{"compound": "B2NAs", "space_group": "P3m1", "method": "PET-OMAD-S (machine-learned potential)", "volume of the unit cell [Å³]": 38.70, "number of atoms in the cell": 4}
{"compound": "NiSi2S5", "space_group": "Cmcm", "method": "r²SCAN+rVV10", "volume of the unit cell [Å³]": 1284, "number of formula units Z": 8}
{"compound": "HfTaRh6", "space_group": "P4/mmm", "method": "PET-OMat-S (machine-learned potential)", "volume of the unit cell (8 atoms) [Å³]": 120.0, "volume per atom [Å³]": 15.00}
{"compound": "MgZrO3", "space_group": "R3c", "method": "SG4", "volume of the unit cell (hexagonal axes) [Å³]": 342.0, "number of formula units Z": 6, "volume per atom [Å³]": 11.40}